crystal, space group, method, density of states at the Fermi level [per eV per atom]
YScZn10, Pmmm, DFT (r2SCAN), 0.30
IrAg2Zn5, I4/mmm, DFT (r2SCAN), 0.26
ScZrNi2, Amm2, DFT (r2SCAN), 0.62
HfNiSi, Pnma, DFT (r2SCAN), 0.12
SrAlGe, P63/mmc, DFT (r2SCAN), 0.44
Y3Mg3CuAgAu, P-6, DFT (r2SCAN), 0.72
SrCoB, P4/nmm, r2SCAN+rVV10, 0.22
CeAuGe, P6_3/mmc, DFT (r2SCAN), 0.20